* MgPtSn in R-3m, no. 166, wavelength: 633, thickness: 10: r²SCAN minimum plasma energy over polarizations 2.38 eV, ratio of the second-largest to the largest principal plasma energy 1, reflectance R at λ = 633 nm 74 %, plasmonic figure of merit −ε′/ε″ at 633 nm 1.25, perceptual lightness L* 81, CIELAB red–green component 7